Q: What does r²SCAN give for triclinic PON (phosphorus oxynitride) (space group P1)?
A: The bulk modulus B_0 is 57 GPa.
As measured, PON (cristobalite-type, I-42d) has a bulk modulus of 83 GPa (298 K, nonhydrostatic compression, Birch-Murnaghan fit spanning a subtle transition at 12-20 GPa, synchrotron X-ray diffraction).

Task: estimate the r2SCAN+rVV10 shifted to the HSE06 gap result for monoclinic Ga2Te2IBr (space group Cm).
Answer: static refractive index n(0) 2.39, electronic contribution to the dielectric constant 5.73, refractive index at 589 nm 2.62, birefringence in the long-wavelength limit 0.146, Δn at 589 nm 0.287 and direct-transition absorption onset at α = 1 × 10⁴ cm⁻¹ 2.13 eV

Q: What does r²SCAN give for tetragonal Ti4NiPd (space group P4/mmm)?
A: The DOS within ~0.2 eV of E_F is 0.662 states/eV per atom.

Q: What does r2SCAN+D3(BJ)-ATM give for a sheet of OsOF3 (space group Cmcm) (1 layer)?
A: The cleaving energy is 0.43 J m⁻².